MgSr2TeO6 (#123) was studied in LDA, where its unit cell volume (10 atoms) equals 125.4 Å³.

Within LDA, ordered AlP0.25As0.25Sb0.5 (#156) is found to have a unit cell volume (8 atoms) of 199.3 Å³ and a volume per atom of 24.91 Å³.